At the r²SCAN level, sodium barium niobium oxide (NaBa3NbO6) [R-3c, rhombohedral] shows an orientationally averaged static dielectric constant ε(0) of 22.1, an average polar phonon energy of 61 meV and an average phonon energy ⟨ħω⟩ of 32 meV.